Simulation summary

We ran r2SCAN meta-GGA on CrCu₂Pd₆ (C2/m) and found that its nearest-neighbour Cr–Pd distance is 2.59 angstrom and its nearest-neighbour Pd–Cu distance is 2.65 angstrom.
When titanium(III) bromide (TiBr₃) (P1̄) is calculated with r2SCAN+U+rVV10, the in-plane effective mass of holes is 8.9 m_e, the density of states effective mass of holes is 8.7 m_e, the effective density of states for holes at T = 300 K is 6.4e+20 per cm³, the splitting between the top valence band and the next same-spin band is 0.02 eV and the energy offset to the valence-band maximum of the other spin channel is 0.98 eV.
We ran r2SCAN+U on CoCuF₆Ni (C2/c) and found that its distance to the convex hull is 48 meV/atom and its density is 4.85 g/cm³.
We ran r2SCAN+rVV10 on Br₆OsPb (C2/c) and found that its distance to the convex hull is 6 meV/atom, its atomization energy per atom is 3.10 eV per atom, its density is 6.32 g/cm³ and its E_form (SOC) is -0.496 eV per atom.
When Ni₃S₁₆Ta₄ (C2/m) is calculated with r2SCAN+rVV10, the Bader partial charge averaged over Ni sites is 0.68 e, the Bader partial charge averaged over Ta sites is 2.12 e and the Bader partial charge averaged over S sites is -0.66 e.
We ran HSE06 hybrid DFT on Ba₅Sb₄Sr (C2/m) and found that its theoretical min. direct gap is 0.58 eV, its theoretical band gap including spin-orbit coupling is 0.24 eV and its theoretical direct band gap with SOC is 0.55 eV.
When InGa2AlSb4 (I-4) is calculated with HSE06 hybrid DFT, the frequency of the lowest Γ-point optical mode (negative values denote imaginary frequencies) is 56.38 cm^-1.
We ran r2SCAN+rVV10 on Rb₂Sb₃ (Fmmm) and found that its theoretical direct band gap with SOC is 0.22 eV.
When CsHf2(PO4)3 (R-3c) is calculated with r2SCAN meta-GGA, the average LO phonon energy is 67 meV.
We ran r2SCAN+U+rVV10 on Cl₃IMn (P2₁/c) and found that its worst-axis resistivity scaling figure of merit ρ0 × λ is 446 ×10⁻¹⁶ Ω m².
When AlCuMg₂ (P6₃/mmc) is calculated with r2SCAN meta-GGA (remark: metallic, and in good metals electrons carry most of the heat), the bulk/shear modulus ratio is 1.52, the longitudinal wave velocity is 6.19 km s⁻¹, the vt is 3.66 km s⁻¹, the average sound velocity is 4.06 km s⁻¹, the Debye temperature (ΘD) is 467 K and the theoretical minimum κL is 1.1 W m⁻¹ K⁻¹.
When AgRhSe2 (C2/m) is calculated with r2SCAN meta-GGA, the Bader volume averaged over Ag sites is 22.8 Å^3, the Bader volume averaged over Rh sites is 15.3 Å^3 and the Bader volume averaged over Se sites is 22.5 Å^3.
We ran r2SCAN+rVV10 on Fm3̄m LaSe(100)/P6/mmm TiB₂(0001), fit 2 and found that its ideal work of separation (W_sep) is 3.09 J m-2, its smallest cross-interface atomic separation is 2.60 angstrom and its contact potential difference Φ(LaSe) − Φ(TiB₂) is -4.01 eV.
When Fe₃MnZr₂ (R3̄m) is calculated with r2SCAN meta-GGA, the incompressibility is 133 GPa.
We ran r2SCAN+rVV10 on As₂BaSi (C2/c) and found that its mean energy of the filled arsenic 4p states measured from the valence band edge is -2.18 eV.
We ran r2SCAN meta-GGA on zinc monosulfide (ZnS) (P3m1) and found that its αe is 0.534, its polaronic binding energy of a conduction electron is 23 meV, its electron polaron effective mass is 0.21 m_e and its average LO phonon energy is 42 meV.
We ran r2SCAN meta-GGA on Y4PtSeS2 (P2/m) and found that its zz component of the Se electric-field-gradient tensor in its principal axis system is 3.73 ×10²¹ V/m² and its EFG asymmetry parameter η at the Se site is 0.52.
When Ga₅LaPt₂ (Immm) is calculated with r2SCAN meta-GGA, the lightness (L*) is 80, the color coordinate a* is 0.00, the yellowness (b*) is -1 and the chroma in the CIE L*a*b* colour space is 1.
We ran HSE06 hybrid DFT on CdSnGeAsP (P1) and found that its theoretical min. direct gap is 0.88 eV, its density is 5.65 g/cm³ and its formation energy with respect to competing phases is 102 meV/atom.
We ran r2SCAN meta-GGA on LaCuZn2 (F-43m) and found that its imaginary part of the interband dielectric function at 3 eV is 9.8 and its imaginary part of the interband dielectric function at 5 eV is 8.1.
When AlLu₃O₆ (R3̄) is calculated with r2SCAN meta-GGA, the electronic dielectric constant is 3.72, the ε_ion is 7.67, the RI is 1.93, the n_max − n_min is 0.017, the below-bandgap Fresnel reflectance is 0.101 and the electronic contribution to the polarizability is 14.0 Å³ per formula unit.
When F-43m SiC(110) on Pn-3m Cu2O(110) is calculated with r2SCAN+rVV10, the smallest cross-interface atomic separation is 1.71 angstrom.
We ran r2SCAN+rVV10 shifted to the HSE06 gap on Br₄K₂Sr (Pbam) and found that its direct absorption onset at α = 1 μm⁻¹ is 5.67 eV, its theoretical excess of the optical onset over the energy gap is 0.09 eV, its direct absorption onset at α = 10 μm⁻¹ is 6.58 eV, its direct absorption coefficient at 589 nm is 0.00 per μm and its ideal solar cell efficiency η (thickness L = 0.5 μm, direct absorption) is 0.0 %.
We ran r2SCAN meta-GGA on ScCu3 (R-3m) and found that its spectral extent of optical hyperbolicity is 0.00 eV and its average interband ε₂ between 800 and 2500 nm is 39.